Simulation summary

Pbam Ti9Se2(010) on Fdd2 TiP2S6(110) / r2SCAN+rVV10 (remark: this method failed a lab check: work of separation) / W_sep 1.97 J/m^2
orthorhombic CrB(111) with a body-centered tetragonal In(001) overlayer, fit 4 / r2SCAN+rVV10 / W_sep 2.00 J/m^2 / shortest interfacial contact distance 2.43 angstrom / Φ(In) − Φ(CrB) -1.01 eV
Pa-3 MgTe2(110) on Pnma YAlO3(100) / r2SCAN+rVV10 / W_sep 1.11 J/m^2 / shortest interfacial contact distance 2.06 angstrom / interfacial dipole energy 1.44 eV
orthorhombic InPO4(010) with a monoclinic HfO2(10-1) overlayer / r2SCAN+rVV10 / W_sep 1.75 J/m^2 / shortest interfacial contact distance 1.96 angstrom / interfacial dipole energy -1.63 eV